Calculated properties

[DFT-r2SCAN] NaCu7Ti2Se8 (P-4m2): net magnetic moment per formula unit = 0.00 μB
[DFT-r2SCAN] Ca5Au3 (I4/mcm): magnetic moment = 0.00 μB/formula unit
[r2SCAN+U] Li4AlCr3O8 (P2/m): total spin moment = 0.00 μB/formula unit
[r2SCAN+rVV10] Be2PoTe (P3m1): net magnetic moment = 0.00 μB/formula unit
[DFT-PBEsol] Pb16CrTi15O48 (Fm-3m): magnetic moment = 2.00 μB/formula unit
[DFT-r2SCAN] SmCdGa (P-62m) (remark: 4f moments left out): net moment = 0.00 μB per formula unit
[DFT-r2SCAN] Mn2Co4GaGe (R-3m): magnetic moment = 9.29 μB per formula unit
[DFT-r2SCAN] CsAgP2O6 (C2): total spin moment = 0.00 μB per formula unit
[r2SCAN+rVV10] Cd2P3I (C2/c): total magnetic moment = 0.00 μB/formula unit
[r2SCAN+rVV10] TlCu2NbS4 (P2): net magnetic moment = 0.00 μB/formula unit
[vdW-DF-cx] calcium iridate (Cmcm): total magnetic moment = 0.48 μB per formula unit
[r2SCAN+rVV10] CeNiB4 (I4/mmm): net magnetic moment = 0.00 μB per formula unit
[DFT-r2SCAN] MgPd3B (R-3c): magnetic moment per formula unit = 0.00 μB
[r2SCAN+rVV10] Ge2S3F2 (P2): net magnetic moment = 0.00 μB/formula unit
[DFT-HSE06] Cs2K4SeS2 (P-3m1): magnetic moment = 0.00 μB per formula unit
[DFT-r2SCAN] BaIn2O4 (P6_322): magnetic moment = 0.00 μB/formula unit
[WC] Fe3Co2PdNi6 (Pm) (remark: another spin order may be lower): net magnetic moment = 14.96 μB/formula unit
[r2SCAN+rVV10] Y2BrCl5 (Amm2): magnetic moment = 0.00 μB per formula unit
[DFT-r2SCAN] FeV2O4 (I4_1/amd): net moment = 0.00 μB per formula unit
[DFT-r2SCAN] UMn2Si2 (I4/mmm): magnetic moment = 0.00 μB per formula unit
[BEEF-vdW] Fe2CoB2 (P4/mbm): magnetic moment = 4.62 μB/formula unit
[r2SCAN+rVV10] YBi2O6 (I4/mmm): total spin moment = 0.00 μB/formula unit
[DFT-r2SCAN] MgNi4H5 (I4/m): total magnetic moment = 0.00 μB/formula unit
[DFT-r2SCAN] SrGdCuTe3 (Cmcm): net magnetic moment = 0.00 μB per formula unit